{"compound": "SnCSi6", "space_group": "P-42m, no. 111", "method": "GGA-PBEsol", "elastic constant C44 [GPa]": 49.33, "Poisson's ratio (Hill average)": 0.297, "Vickers hardness (empirical estimate) [GPa]": 6.812, "longitudinal speed of sound in a polycrystal [km/s]": 6.831, "transverse speed of sound in a polycrystal [km/s]": 3.670, "elastic Debye temperature [K]": 460.9}
{"compound": "ordered inverse spinel zinc orthostannate", "space_group": "P4122, no. 91", "system": "tin-site vacancy (V_Sn), in the growth that favours it most", "method": "r2SCAN with HSE06 band edges", "remark": "further charges may be stable", "formation energy with Fermi level at valence band top (charge +3) [eV]": 4.45, "formation energy with Fermi level at valence band top (charge +2) [eV]": 4.57, "formation energy with Fermi level at valence band top (charge +1) [eV]": 5.13, "formation energy with Fermi level at valence band top (charge 0) [eV]": 6.27, "formation energy with Fermi level at valence band top (charge -1) [eV]": 8.04, "formation energy with Fermi level at valence band top (charge -2) [eV]": 10.31}
{"compound": "SrCa23Ti4O32", "space_group": "Cmmm, no. 65", "method": "r2SCANh", "volume [Å³/atom]": 14}
{"compound": "Mg6AlSn", "space_group": "Amm2, no. 38", "method": "r²SCAN", "mean Bader basin volume (Mg) [Å³]": 10.1, "mean Bader basin volume (Al) [Å³]": 43.1, "mean Bader basin volume (Sn) [Å³]": 48.2}
{"compound": "Nb4Rh4Ga2BiSb", "space_group": "I-4, no. 82", "method": "HSE", "computed band gap [eV]": 1.0}
{"compound": "Y3Pd2Ga", "space_group": "P4/mmm", "method": "r²SCAN", "lattice constant a [Å]": 3.507, "lattice constant c [Å]": 10.70, "density [g/cm³]": 6.933, "mean distance to the nearest neighbour [Å]": 3.033, "mean distance from Ga to its 14 nearest neighbours [Å]": 3.282}
{"compound": "HfTaGe(001) surface", "space_group": "P4/nmm, no. 129", "system": "7.4 Å film", "method": "PET-OMat-S (machine-learned potential)", "surface energy [J/m2]": 1.7}
{"compound": "Cs3TlF6", "space_group": "I4/mmm, no. 139", "method": "HSE", "onset of strong absorption (10 per μm) [eV]": 6.471, "reflectance at 589 nm [%]": 4.010, "refractive index at 589 nm": 1.501, "extinction coefficient at 589 nm": 0.000, "refractive index at 193 nm": 1.749, "extinction coefficient at 193 nm": 0.141}
{"compound": "C12H14O16Zn3 (zinc citrate dihydrate)", "space_group": "P-1, no. 2", "system": "hole transport", "method": "HSE06 + SOC", "remark": "The holes are so heavy that they may hop rather than move in bands, which the calculation assumes", "Seebeck coefficient at 300 K (doping 1e+18 per cm³) [μV/K]": 729, "Seebeck coefficient at 300 K (doping 1e+19 per cm³) [μV/K]": 531, "Seebeck coefficient at 300 K (doping 1e+20 per cm³) [μV/K]": 331, "Seebeck coefficient at 300 K (doping 1e+21 per cm³) [μV/K]": 119}
{"compound": "CrRu2", "space_group": "Cm, no. 8", "method": "r²SCAN", "plasma frequency [eV]": 3.10, "rms Fermi velocity [×10⁵ m/s]": 2.44, "resistivity times mean free path [×10⁻¹⁶ Ω m²]": 13.8, "lowest plasma frequency [eV]": 2.46, "highest plasma frequency [eV]": 3.76, "resistivity times mean free path along best axis [×10⁻¹⁶ Ω m²]": 9.35}
{"compound": "TaWZn4", "space_group": "F-43m, no. 216", "method": "r²SCAN", "interband ε2 (0.5 eV)": 49, "interband ε2 (0.75 eV)": 26, "interband ε2 (1 eV)": 21, "interband ε2 (1.25 eV)": 32, "interband ε2 (1.5 eV)": 26, "interband ε2 (2 eV)": 19}
{"compound": "SnAt2", "system": "2D form, two layers, parallel, At over At", "method": "MGGAC", "ionization potential [eV]": 5.6}
{"compound": "FeCo4Ni2", "space_group": "R3m", "system": "-1.5% biaxial strain in the (0001) plane", "method": "MGGAC", "magnetic moment [μB/atom]": 1.6}
{"compound": "amorphous Fe75B19Al6", "method": "r²SCAN", "remark": "a learned potential made the glass", "density [g/cm³]": 7.004, "mean coordination": 12.135, "mean bond length [Å]": 2.486, "formation energy [eV/atom]": 0.009}
{"compound": "Nb2B", "space_group": "I4/mcm", "method": "r²SCAN", "bulk modulus [GPa]": 230}
{"compound": "Pd6PtAg2", "space_group": "C2/m", "method": "r²SCAN", "electrons per atom (filled shells, Pd 4d)": 9.3, "band centre from the Fermi level (filled shells, Pd 4d) [eV]": -2.36, "electrons per atom (filled shells, Pt 5d)": 9.0, "band centre from the Fermi level (filled shells, Pt 5d) [eV]": -2.88, "electrons per atom (filled shells, Ag 4d)": 9.8, "band centre from the Fermi level (filled shells, Ag 4d) [eV]": -4.23}